First-principles data

Mg2HfIn [C2/m] was studied in DFT (r2SCAN), where its unit cell volume (Z = 2) equals 168.1 Å³.

Within DFT (LDA), Li3AuS2 [R32] is found to have a unit cell volume (hexagonal axes) of 378.8 Å³ and a number of formula units Z of 3.